DFT results

compound  symmetry  theory  result
PbSi$_{3}$  P3m1  PET-MAD-S 1.6 (machine-learned potential)  unit cell volume 99.42 Å³; number of atoms in the cell 4; volume per atom 24.85 Å³
LaCo$_{2}$SiGe  I4mm  HSE12s+SOC  unit cell volume (Z = 2) 162.6 Å³
La$_{3}$Ru$_{8}$B$_{6}$  Fmmm  PET-OMat-S (machine-learned potential)  unit cell volume (68 atoms) 962.5 Å³
C$_{3}$H$_{5}$N$_{3}$O$_{8}$  Cmc2$_{1}$  r²SCAN+D4  unit cell volume 759.2 Å³; number of atoms in the cell 76; volume per atom 9.989 Å³
chromous chloride  Pnnm  r2SCAN meta-GGA  unit cell volume (Z = 2) 139.1 Å³; volume per atom 23.19 Å³
InAl3Sb2As2  Cm  r2SCAN meta-GGA  unit cell volume 437.8 Å³; number of formula units Z 2
Li2AgAl  F-43m  DFT (PBEsol)  unit cell volume 240.1 Å³; number of formula units Z 4; volume per atom 15.00 Å³
monoclinic aluminium niobate  -  HSE06 hybrid DFT  unit cell volume 280.1 Å³; number of atoms in the cell 24
V$_{10}$BGe$_{6}$  P$\bar{3}$1m  DFT (PBE)  unit cell volume 228.3 Å³; number of formula units Z 1
La$_{2}$C  P$\bar{3}$m1  DFT (PBEsol)  unit cell volume 78.75 Å³; number of atoms in the cell 3
NaTl-type LiZn  -  PET-OMAD-S (machine-learned potential)  unit cell volume 221.9 Å³; number of formula units Z 8; volume per atom 13.87 Å³
MgCdSe2  P-4m2  r²SCAN+rVV10  unit cell volume 108.6 Å³; number of formula units Z 1; volume per atom 27.14 Å³
δ-NbNi$_{3}$  -  HSE06 hybrid DFT  unit cell volume 95.53 Å³; number of formula units Z 2
CrPa$_{2}$O$_{7}$  R$\bar{3}$m  r2SCAN meta-GGA  unit cell volume (hexagonal axes, 30 atoms) 363.6 Å³; volume per atom 12.12 Å³
Au$_{4}$Co$_{2}$Pd$_{3}$Sb$_{3}$  P3m1  DFT (PBE)  unit cell volume 241.6 Å³; number of atoms in the cell 12
Cd$_{2}$HgZnTe$_{4}$  Amm2  r2SCAN meta-GGA  unit cell volume 537.1 Å³; number of formula units Z 2
Ni$_{8}$Ag$_{2}$Cu$_{2}$Sn$_{3}$Sb  I4/mmm  DFT (PBEsol)  unit cell volume 431.4 Å³; number of formula units Z 2
Sr4BiTe2Br  I4/mmm  r²SCAN+D4  unit cell volume 593.3 Å³; number of formula units Z 2
O3-type NaCrS2  R-3m  SevenNet-0 (machine-learned potential)  unit cell volume (hexagonal axes) 217.7 Å³; number of atoms in the cell 12
C-type lutetia  -  revPBE  unit cell volume (Z = 16) 1162 Å³
orthorhombic barium germanate  -  SevenNet-0+D3(BJ) (machine-learned potential)  unit cell volume (Z = 4) 345.9 Å³
IrMoO4  P-421m  DFT (PBE)  unit cell volume (12 atoms) 134.6 Å³
GeSiO4  I-4m2  DFT (PBE)  unit cell volume 118.9 Å³; number of formula units Z 2
MgCu$_{4}$Sn  F$\bar{4}$3m  r2SCAN meta-GGA  unit cell volume 341.5 Å³; number of formula units Z 4
W$_{2}$Mn$_{3}$Ge  P6$_{3}$/mmc  r2SCAN meta-GGA  unit cell volume 159.5 Å³; number of atoms in the cell 12; volume per atom 13.29 Å³
Tl4Ga4SeSTe6  Amm2  DFT (PBE)  unit cell volume 993.4 Å³; number of formula units Z 2
RhCo$_{2}$Al$_{3}$  P4/mmm  DFT (PBEsol)  unit cell volume 71.43 Å³; number of atoms in the cell 6
vanadium monoboride  Pnma  r2SCAN meta-GGA  unit cell volume 71.96 Å³; number of atoms in the cell 8
RbK6O2 (rubidium potassium oxide)  Ibam  r²SCAN+rVV10  unit cell volume 1910 Å³; number of formula units Z 4; volume per atom 53.05 Å³
InGaSb$_{2}$  P3m1  PET-MAD-S 1.6 (machine-learned potential)  unit cell volume (4 atoms) 127.9 Å³; volume per atom 31.98 Å³
Li$_{3}$Cu$_{6}$Al  P2$_{1}$/m  DFT (PBEsol)  unit cell volume 243.8 Å³; number of formula units Z 2
Sn4S3Te  Amm2  DFT (PBEsol)  unit cell volume 410.1 Å³; number of atoms in the cell 16